r2SCAN+rVV10 gives monoclinic B4Mn (space group #14) (remark: in its own antiferromagnetic order) a total magnetic moment per formula unit of 0.00 μB.

optB88-vdW predicts that tetragonal Sn3Ti4V (space group #139) has a total spin moment per formula unit of 0.26 μB.

r²SCAN gives orthorhombic B4Fe5Y2 (space group #69) a total spin moment of 5.03 μB/formula unit.

r²SCAN gives cubic HfInIrNi (space group #216) a total spin moment of 0.00 μB/formula unit.

HSE gives Ga2SbSeBr (space group Pmn21) a magnetic moment of 0.00 μB per formula unit.

HSE predicts that lithium niobate-type FeO3Ti (remark: other calculations of this phase find no net moment) has a magnetic moment of 4.0 μB per formula unit.

r²SCAN predicts that trigonal Ga4OSe4 (space group #164) has a total spin moment of 0.00 μB per formula unit.

r2SCAN+U gives orthorhombic F11Np2Sn (space group #72) a total magnetic moment per formula unit of 7.0 μB.

HSE03 predicts that tetragonal Ge2Ni2Tb (space group #139) (remark: other calculations of this phase find no net moment) has a net moment of 6.16 μB/formula unit.

r2SCAN+U gives rhombohedral Mg13Mn14O42 (space group #148) a net magnetic moment of 40.00 μB per formula unit.

r2SCAN+rVV10 gives orthorhombic BrCd3ClI4 (space group #59) a net moment per formula unit of 0.00 μB.

r²SCAN gives tetragonal KLiMnS2 (space group #119) a total spin moment of 0.00 μB per formula unit.

GGA-PBE predicts that TmTa3O6 (space group P-62m) (remark: 4f moments left out) has a magnetic moment of 0.00 μB per formula unit.

r2SCAN+rVV10 predicts that rhombohedral Cl3LiPd (space group #161) has a total magnetic moment of 0.00 μB per formula unit.

rev-vdW-DF2 gives orthorhombic PdS3Si (space group #65) a net magnetic moment of 0.00 μB per formula unit.

r²SCAN gives orthorhombic BIrNi3Pt6 (space group #63) a total magnetization of 4.76 μB per formula unit.